Computed values

Within r2SCAN, Zr₃In₇ in No. 12 is found to have an energy above hull of 13 meV/atom, a cohesive energy of 3.75 eV/atom, a states at Fermi level of 0.44 per eV per atom, an unenhanced Sommerfeld coefficient of 10.3 mJ/(mol K²) and a density of 8.05 g/cm³.

Within r2SCAN, BaAg2In2 in C2/c is found to have an energy above hull of 61 meV/atom, a cohesive energy of 2.85 eV/atom, a states at Fermi level of 0.55 per eV per atom, an unenhanced Sommerfeld coefficient of 6.50 mJ/(mol K²) and a density of 6.98 g/cm³.

La₅Bi₃Al₈O₂₄ in No. 146 was studied in a learned potential, harmonic, on a structure that the potential relaxed and DFT didn't, where its ratio of the lowest phonon gap's upper edge to its lower (1 if there is no gap) by a learned potential equals 1.02, its zero-point energy by a learned potential equals 70.1 meV per atom and its vibrational entropy at 298 K by a learned potential equals 740 J/(mol K).

Within r2SCAN, ZnRhF₆ in No. 163 is found to have a vibrational entropy (50 K) of 14.4 J/(mol K), a vibrational entropy (100 K) of 52.0 J/(mol K), a vibrational entropy (200 K) of 129.6 J/(mol K), a vibrational entropy (298 K) of 191.2 J/(mol K), a vibrational entropy (600 K) of 316.8 J/(mol K) and a vibrational entropy (1000 K) of 416.0 J/(mol K).

Within PBEsol+DMFT, SrMg₂Rh in No. 63 is found to have an electronic heat capacity coefficient γ of 5.560 mJ/(mol K²).

Within PBEsol+DMFT, TiNbW₂N₄ in No. 38 is found to have an electronic heat capacity coefficient γ of 5.968 mJ/(mol K²).

Within PBEsol+DMFT, SrFe₂Se₆ in No. 162 is found to have an electronic heat capacity coefficient γ of 56.493 mJ/(mol K²).

Sc2HfAu3 in Cmmm was studied in r2SCAN, where its energy above hull equals 60 meV/atom, its cohesive energy equals 4.82 eV/atom, its states at Fermi level equals 0.78 per eV per atom, its unenhanced Sommerfeld coefficient equals 10.98 mJ/(mol K²), its density equals 12.24 g/cm³ and its formation energy with spin-orbit coupling equals -0.742 eV/atom.

LaCo₂AsN in No. 63 was studied in PBEsol+DMFT, where its electronic heat capacity coefficient γ equals 33.775 mJ/(mol K²).

RbPdAlF₆ in No. 62 was studied in r2SCAN, where its vibrational entropy (50 K) equals 32.4 J/(mol K), its vibrational entropy (100 K) equals 82.8 J/(mol K), its vibrational entropy (200 K) equals 171.0 J/(mol K), its vibrational entropy (298 K) equals 240.3 J/(mol K), its vibrational entropy (600 K) equals 381.6 J/(mol K) and its vibrational entropy (1000 K) equals 492.3 J/(mol K).

Pd₅Tl in No. 65 was studied in PBEsol+DMFT, where its electronic heat capacity coefficient γ equals 10.896 mJ/(mol K²).

Pd₁₂PtAg₃ in No. 123 was studied in r2SCAN, where its energy above hull equals 15 meV/atom, its cohesive energy equals 3.99 eV/atom, its states at Fermi level equals 1.01 per eV per atom, its unenhanced Sommerfeld coefficient equals 38.1 mJ/(mol K²), its density equals 12.14 g/cm³ and its formation energy with spin-orbit coupling equals -0.023 eV/atom.

Rh₅ZnAl₄ in No. 123 was studied in r2SCAN, where its energy above hull equals 4 meV/atom, its cohesive energy equals 5.37 eV/atom, its states at Fermi level equals 0.16 per eV per atom, its unenhanced Sommerfeld coefficient equals 3.9 mJ/(mol K²) and its density equals 8.65 g/cm³.

Within PBEsol+DMFT, PdNi3 in P4/mmm is found to have an electronic heat capacity coefficient γ of 100.36 mJ/(mol K²).

CaAgGa in No. 12 was studied in r2SCAN, where its energy above hull equals 24 meV/atom, its cohesive energy equals 3.04 eV/atom, its states at Fermi level equals 0.38 per eV per atom, its unenhanced Sommerfeld coefficient equals 2.73 mJ/(mol K²) and its density equals 5.47 g/cm³.

Cu₂AlSe₂S in No. 9 was studied in r2SCAN, where its energy above hull equals 18 meV/atom, its cohesive energy equals 3.86 eV/atom, its states at Fermi level equals 0.53 per eV per atom, its unenhanced Sommerfeld coefficient equals 7.50 mJ/(mol K²) and its density equals 4.73 g/cm³.

double perovskite Pr₂NiMnO₆ was studied in r2SCAN+U, quasi-harmonic to first order, at constant pressure, with the electrons' part, if any, where its heat capacity at constant pressure at 300 K by r2SCAN+U equals 199 J/(mol K).

Within r2SCAN, harmonic, at constant volume, Sr6CdHf(BO3)6 in R-3 (element: Sr) is found to have a harmonic heat capacity at 298 K by r2SCAN of 547 J/(mol K).

Within r2SCAN+rVV10, NaBNH₅ in No. 61 is found to have a vibrational entropy (50 K) of 9.6 J/(mol K), a vibrational entropy (100 K) of 30.4 J/(mol K), a vibrational entropy (200 K) of 68.0 J/(mol K), a vibrational entropy (298 K) of 98.4 J/(mol K), a vibrational entropy (600 K) of 172.0 J/(mol K) and a vibrational entropy (1000 K) of 244.8 J/(mol K).

Within r2SCAN+rVV10, RbGd₂CuSe₄ in No. 63 is found to have an isochoric heat capacity (50 K) of 88.0 J/(mol K), an isochoric heat capacity (100 K) of 153.6 J/(mol K), an isochoric heat capacity (200 K) of 185.6 J/(mol K), an isochoric heat capacity (298 K) of 192.8 J/(mol K), an isochoric heat capacity (600 K) of 197.6 J/(mol K) and an isochoric heat capacity (1000 K) of 199.2 J/(mol K).

Within r2SCAN, Mg₃Co₇B₂ in No. 166 is found to have an energy above hull of 37 meV/atom, a cohesive energy of 4.29 eV/atom, a states at Fermi level of 0.36 per eV per atom, an unenhanced Sommerfeld coefficient of 10.1 mJ/(mol K²) and a density of 5.89 g/cm³.

In(TeO₃)F in No. 14 was studied in r2SCAN+rVV10, where its isochoric heat capacity (50 K) equals 24.6 J/(mol K), its isochoric heat capacity (100 K) equals 57.0 J/(mol K), its isochoric heat capacity (200 K) equals 97.8 J/(mol K), its isochoric heat capacity (298 K) equals 118.8 J/(mol K), its isochoric heat capacity (600 K) equals 140.4 J/(mol K) and its isochoric heat capacity (1000 K) equals 145.8 J/(mol K).

Within r2SCAN+rVV10, Ba₂Cu in No. 139 is found to have an energy above hull of 54 meV/atom, a cohesive energy of 2.82 eV/atom, a states at Fermi level of 0.73 per eV per atom, an unenhanced Sommerfeld coefficient of 5.16 mJ/(mol K²) and a density of 4.80 g/cm³.

ZrTiGe in I4/mmm was studied in PBEsol+DMFT, where its electronic heat capacity coefficient γ equals 9.426 mJ/(mol K²).

Ni₃GaP₃ in No. 44 was studied in a learned potential, harmonic, on a structure that the potential relaxed and DFT didn't, where its ratio of the lowest phonon gap's upper edge to its lower (1 if there is no gap) by a learned potential equals 1.08, its zero-point energy by a learned potential equals 45.9 meV per atom and its vibrational entropy at 298 K by a learned potential equals 179.2 J/(mol K).

beta-ZrNCl was studied in r2SCAN+rVV10, where its vibrational entropy (50 K) equals 3.3 J/(mol K), its vibrational entropy (100 K) equals 15.3 J/(mol K), its vibrational entropy (200 K) equals 42.3 J/(mol K), its vibrational entropy (298 K) equals 64.2 J/(mol K), its vibrational entropy (600 K) equals 110.1 J/(mol K) and its vibrational entropy (1000 K) equals 146.7 J/(mol K).

Co₃Ir in No. 47 was studied in r2SCAN, where its energy above hull equals 45 meV/atom, its cohesive energy equals 5.28 eV/atom, its states at Fermi level equals 0.74 per eV per atom, its unenhanced Sommerfeld coefficient equals 6.96 mJ/(mol K²), its density equals 12.75 g/cm³ and its formation energy with spin-orbit coupling equals 0.043 eV/atom.

Mg₂CdC₃N₆ in No. 12 was studied in r2SCAN, where its mean linear thermal expansion coefficient at 300 K equals 10.41 10⁻⁶/K, its mean Grüneisen parameter at 300 K equals 1.253, its heat capacity at constant pressure at 300 K equals 200.2 J/(mol K) and its entropy at 298.15 K equals 193.4 J/(mol K).

TiAg₃ in No. 139 was studied in PBEsol+DMFT, where its electronic heat capacity coefficient γ equals 17.512 mJ/(mol K²).

Within r2SCAN, Ni₄ZnSb in No. 12 is found to have an energy above hull of 112 meV/atom, a cohesive energy of 3.83 eV/atom, a states at Fermi level of 0.62 per eV per atom, an unenhanced Sommerfeld coefficient of 8.76 mJ/(mol K²), a density of 9.44 g/cm³ and a formation energy with spin-orbit coupling of -0.055 eV/atom.

NbNi₂Fe in No. 123 was studied in PBEsol+DMFT, where its electronic heat capacity coefficient γ equals 20.788 mJ/(mol K²).

A (110) film of MoMn2Al (about 8 Å thick, with In for the outermost Al) was studied in PBEsol+DMFT, where its electronic heat capacity coefficient γ equals 49.72 mJ/(mol K²).